Calculated properties

hexagonal Mg2Ni (P6222) was studied in DFT-r2SCAN, where its plasma frequency equals 4.04 eV, its root-mean-square Fermi velocity equals 4.73 ×10⁵ m/s, its ρ_0λ product equals 15.4 ×10⁻¹⁶ Ω m², its minimum unscreened plasma frequency equals 3.64 eV, its max. plasma freq. equals 4.72 eV and its best-axis ρλ equals 12.1 ×10⁻¹⁶ Ω m².

In substituting for Zr in ZrV2O7 (Pa-3) (1 in 4) was studied in DFT-PBEsol, where its ΔE_sub equals 7.94 eV.